DFT results

C6P2O5 (P321)
functional: r2SCAN+rVV10
unit cell volume (13 atoms): 164.1 Å³

GeVSe (P4/nmm)
functional: DFT-r2SCAN
unit cell volume: 100.7 Å³
number of atoms in the cell: 6
volume per atom: 16.79 Å³

GeScSbS4 (I-4m2)
functional: SevenNet-l3i5 (machine-learned potential)
unit cell volume: 310.1 Å³
number of formula units Z: 2

W2RuIr (Pmma)
functional: DFT-r2SCAN
unit cell volume: 118.5 Å³
number of atoms in the cell: 8
volume per atom: 14.81 Å³

dipotassium sulfate (P63mc)
functional: DFT-HSE06
unit cell volume: 246.4 Å³
number of formula units Z: 2

Cu2NiTe3 (P-6m2)
functional: SevenNet-0 (machine-learned potential)
unit cell volume: 297.5 Å³
number of atoms in the cell: 12

Ti3Zn (Pm-3m)
functional: DFT-PBEsol
unit cell volume (Z = 1): 61.92 Å³
volume per atom: 15.48 Å³

Hf2B3C (Imm2)
functional: DFT-r2SCAN
unit cell volume (Z = 2): 115.2 Å³

tetragonal BaNi2P4
functional: DFT-PBEsol
unit cell volume (Z = 2): 240.2 Å³

NaLiCO3 (C2/m)
functional: DFT-PBE
unit cell volume (Z = 4): 271.4 Å³

lead zirconate titanate 50/50 (Amm2)
functional: SevenNet-0 (machine-learned potential)
unit cell volume: 289.6 Å³
number of atoms in the cell: 20

C12H12O4 (P21)
functional: r2SCAN+rVV10
unit cell volume (Z = 2): 464.8 Å³
volume per atom: 8.300 Å³

Nb2CP (P63/mmc)
functional: BLYP
unit cell volume (8 atoms): 114.4 Å³
volume per atom: 14.30 Å³

La2RuFeSi4 (Amm2)
functional: DFT-r2SCAN
unit cell volume: 298.0 Å³
number of atoms in the cell: 16

LaBi3 (Pm-3m)
functional: PET-OMAD-S (machine-learned potential)
unit cell volume: 122.2 Å³
number of atoms in the cell: 4
volume per atom: 30.55 Å³

TaCo4Be3 (P4/mmm)
functional: DFT-r2SCAN
unit cell volume: 80.00 Å³
number of atoms in the cell: 8

CoSO (P3m1)
functional: PBE+D3(BJ)
unit cell volume: 35.39 Å³
number of atoms in the cell: 3

NaZrSiN3 (Cmcm)
functional: DFT-PBE
unit cell volume: 338.9 Å³
number of atoms in the cell: 24
volume per atom: 14.12 Å³

Rb4IrO4 (C2/m)
functional: r2SCANh
unit cell volume: 383.8 Å³
number of atoms in the cell: 18

CsRuHgAs (Pmmn)
functional: DFT-r2SCAN
unit cell volume (8 atoms): 239.8 Å³
volume per atom: 29.98 Å³

Ag2Fe2TeS3 (C2)
functional: MACE-MPA-0 (machine-learned potential)
remark: not the ground state
unit cell volume: 346.4 Å³
number of atoms in the cell: 16

IrNi5 (Cmmm)
functional: DFT-HSE06
remark: doubtful: the cell isn't fully relaxed
unit cell volume: 142.3 Å³
number of formula units Z: 2

InYTe2 (R3m)
functional: MACE-MPA-0 (machine-learned potential)
unit cell volume (hexagonal axes): 419.3 Å³
number of formula units Z: 3

Ba4As2O (I4mm)
functional: DFT-HSE06
unit cell volume: 461.3 Å³
number of atoms in the cell: 14

AuS (C2/m)
functional: r2SCAN+D3(BJ)
unit cell volume: 173.0 Å³
number of formula units Z: 4

Zr3Ge2SiN8 (R3m)
functional: DFT-PBEsol
unit cell volume (hexagonal axes, 42 atoms): 485.6 Å³

ScAl2Ge2 (P-3m1)
functional: DFT-PBEsol
unit cell volume: 94.40 Å³
number of atoms in the cell: 5

Mg3VN2Se2 (P21/c)
functional: r2SCAN+rVV10
unit cell volume: 521.0 Å³
number of atoms in the cell: 32
volume per atom: 16.28 Å³

3R-copper aluminum dioxide
functional: PET-OMAD-S (machine-learned potential)
unit cell volume (hexagonal axes): 119.0 Å³
number of formula units Z: 3

WMn2P12 (C2/c)
functional: DFT-r2SCAN
unit cell volume: 867.0 Å³
number of atoms in the cell: 60

Fe2NiPb (F-43m)
functional: DFT-r2SCAN
unit cell volume: 228.7 Å³
number of atoms in the cell: 16

thallium(III) oxychloride (R-3m)
functional: r2SCAN+rVV10
unit cell volume (hexagonal axes, 18 atoms): 338.4 Å³